Computed values

| crystal | space group | case | method | result |
|---|---|---|---|---|
| PtZnY2O6 | #14 | electrons in the conduction band | HSE06 + spin-orbit coupling | thermopower S with 1e+18 carriers/cm³ at 300 K -619 μV K⁻¹; thermopower S with 1e+19 carriers/cm³ at 300 K -422 μV K⁻¹; thermopower S with 1e+20 carriers/cm³ at 300 K -230 μV K⁻¹; thermopower S with 1e+21 carriers/cm³ at 300 K -79 μV K⁻¹ |
| ScNbFe2 | Fm-3m | - | r2SCAN | wavelength of the dip in reflectivity 480 nm; reflectivity at the dip wavelength 52 % |